Simulation summary

r2SCAN predicts that InNiIO$_{6}$ (P4$_{2}$nm, No. 102) has a Ni 3d electron count per atom (filled states) of 8.2, a nickel 3d band centre (filled states only, valence band top at zero) of -1.43 eV, an In 5s electron count per atom (filled states) of 0.5, an indium 5s band centre (filled states only, valence band top at zero) of -6.25 eV, an In 5p electron count per atom (filled states) of 0.7 and an indium 5p band centre (filled states only, valence band top at zero) of -4.72 eV.

r2SCAN+rVV10 predicts that manganese selenide (P$\bar{3}$m1, No. 164) (-2% equibiaxial strain in (0001)) has a threshold energy for strong absorption (10 per micrometer) of 2.454 eV, a reflectivity R(λ = 589 nm) of 26.54 %, an optical constant n at 589 nm of 3.108, a k at 589 nm of 0.221, an optical constant n at 193 nm of 2.394 and a k at 193 nm of 1.463. In experiments on unstrained MnSe (Fm-3m), the refractive index is 3.12 (at 589 nm).